r2SCAN+rVV10 gives FrLi₂Te₂ [P4/nmm, No. 129] a mean atomic volume of 30 Å3/atom.
DD-r2SCANH with spin-orbit coupling gives LiBe4In4Al5Si6N20 [Pc] a calculated Eg of 5.3 eV.
r2SCAN+rVV10 gives RbTmBr4 [C2/c] an average net Bader charge per Rb atom of 0.87 e, an average net Bader charge per Tm atom of 2.03 e and an average net Bader charge per Br atom of -0.73 e.
HSE predicts that SnGeI₄ [P2/m, No. 10] has a calculated Eg of 2.3 eV.
r2SCAN+rVV10 gives ScPS₄ [P2₁/c, No. 14] a nearest-neighbour P–S distance of 2.00 Å and a nearest-neighbour Sc–S distance of 2.56 Å.
r2SCAN with HSE06 band edges gives a V_Ti center in PdTiO₄ [I4₁md, No. 109] a ZPL (h⁺ capture at q = 0) of 1.08 eV, a lattice reorganization energy λ (h⁺ capture, initial q = 0) of 0.18 eV, a luminescence peak if a centre of charge 0 captures a hole radiatively of 0.90 eV and a full width at half maximum of the emission band at 300 K for hole capture at charge 0 of 0.23 eV.
r2SCAN+rVV10 gives Ba3Bi2 [R-3c] a mean atomic volume of 53 Å3/atom.
r²SCAN gives a Nb₃Al/a-HfSiO₄ gate stack (remark: a learned potential made the glass) a Φm,vac (separated metal slab) of 3.886 eV and a work of adhesion Wad for rigid separation of 1.270 J m⁻².
r2SCAN+rVV10 predicts that ZnAlSiSb₃ [Cm, No. 8] has a mass density of 4.82 g/cm^3, an energy relative to competing phases of 49 meV/atom and a cohesive energy (E_coh) of 3.16 eV per atom.
r²SCAN predicts that Cs4SrPu3O12 [Im-3m] has an effective density of states for holes at T = 300 K of 3.6e+19 cm⁻³, a ΔE to next VB (same spin) of 0.25 eV and an energy separation between the spin-up and spin-down valence-band maxima of 1.05 eV.
r²SCAN gives HfTi₂Zn₃ [P3̄m1, No. 164] an average net Bader charge per Hf atom of 1.09 e, an average net Bader charge per Ti atom of 1.07 e and an average net Bader charge per Zn atom of -1.08 e.
r2SCAN with spin–orbit coupling gives GaVO₄ [Cmcm, No. 63] a spin splitting of the valence band of 0.00 meV, a spin-splitting parameter α of the valence band of 0.00 eV Å, a magnitude of the conduction-band spin splitting of 0.00 meV and a CB spin-splitting coefficient α of 0.00 eV Å.
r²SCAN predicts that PbCuHgO4 [Imma] has a net magnetic moment μ of 0.0 Bohr magnetons per atom.
r2SCAN with HSE06 band edges gives an Al_Ge center in CaGeSiO₅ [C2/c, No. 15] (remark: further charges may be stable) a number of unpaired electrons per defect of charge 0 of 1 and a number of unpaired electrons per defect of charge -1 of 0.00.
LDA gives BaSrBiAsO₆ [R3, No. 146] a calculated Eg of 1.8 eV.
r2SCAN with HSE06 band edges predicts that a Te_Se center in Cu₂HfTe₂Se [C2/m, No. 12] (in the growth that favours it most) has a formation energy for EF in the middle of the band gap of -0.01 eV.